{"compound": "TiV3Co4Ge4", "space_group": "Pm, no. 6", "method": "DFT (PBEsol)", "unit cell volume (12 atoms) [Å³]": 151.8}
{"compound": "1T-TaSe2", "space_group": "P-3m1", "method": "rev-vdW-DF2", "unit cell volume (3 atoms) [Å³]": 65.41}
{"compound": "MoSeTe", "space_group": "R3m", "method": "DFT-LDA", "unit cell volume (hexagonal axes) [Å³]": 192.5, "number of atoms in the cell": 9}
{"compound": "ordered HfTiCdAl0.5Ga0.5", "space_group": "Pmm2, no. 25", "method": "SevenNet-0 (machine-learned potential)", "unit cell volume [Å³]": 296.8, "number of atoms in the cell": 16}
{"compound": "ScCo2", "space_group": "Fd-3m", "method": "DFT-LDA", "unit cell volume [Å³]": 296.2, "number of formula units Z": 8}
{"compound": "In3GaSe2S2", "space_group": "P3m1, no. 156", "method": "PET-MAD-S 1.6+D3(BJ) (machine-learned potential)", "unit cell volume [Å³]": 212.3, "number of formula units Z": 1}
{"compound": "GaAlSTe2", "space_group": "Cc, no. 9", "method": "r2SCAN meta-GGA", "unit cell volume (Z = 4) [Å³]": 588.0}
{"compound": "CoFe2F6", "space_group": "P42/mnm, no. 136", "method": "r2SCAN+U", "unit cell volume [Å³]": 217.1, "number of formula units Z": 2}